We ran DD-r2SCANH with spin-orbit coupling on KVWO6 in Cc and found that its excess of the least direct gap over the band gap by DD-r2SCANH is 0.04 eV. When CsK2VSe4 in Pnma is calculated with DD-r2SCANH with spin-orbit coupling, the excess of the least direct gap over the band gap by DD-r2SCANH is 0.00 eV. When Cs2NaAs3O9 in P21/c is calculated with DD-r2SCANH with spin-orbit coupling, the excess of the least direct gap over the band gap by DD-r2SCANH is 0.00 eV. We ran DD-r2SCANH with spin-orbit coupling on InPaO$_{4}$ in P2/c and found that its excess of the least direct gap over the band gap by DD-r2SCANH is 0.18 eV. When Sc$_{2}$Zr$_{5}$O$_{13}$ in R3 is calculated with DD-r2SCANH with spin-orbit coupling, the excess of the least direct gap over the band gap by DD-r2SCANH is 0.11 eV. When LiBe$_{2}$AlS$_{4}$ in I-4 is calculated with DD-r2SCANH, the excess of the least direct gap over the band gap by DD-r2SCANH is 0.00 eV. We ran DD-r2SCANH with spin-orbit coupling on ZrOSe in P2$_{1}$3 and found that its excess of the least direct gap over the band gap by DD-r2SCANH is 0.67 eV. We ran DD-r2SCANH with spin-orbit coupling on Bi2S3 in Pnma and found that its excess of the least direct gap over the band gap by DD-r2SCANH is 0.06 eV.